Calculated properties

pyrochlore Dy$_2$O$_7$Sn$_2$ | DFT (r2SCAN) (remark: 4f moments left out) | total spin moment per formula unit: 0.00 μB
B$_2$Fe$_2$Hf (space group I4/mmm, no. 139) | DFT (PBEsol) | total spin moment per formula unit: 0.00 μB